According to DFT (r2SCAN), Ga1 Ge1 Ni1 in No. 166 has a cell volume V (hexagonal axes, Z = 12) of 536.0 Å³.

At the PET-OMat-S+D3(BJ) (machine-learned potential) level, Cd3ZnS4 in P-43m shows a cell volume V of 189.1 Å³ and a number of atoms in the cell of 8.

At the r2SCANh level, FeSO4 in Pnma shows a cell volume V of 282.5 Å³ and a number of atoms in the cell of 24.

According to DFT (r2SCAN), BeCO3 in Fddd has a cell volume V (Z = 16) of 1016 Å³.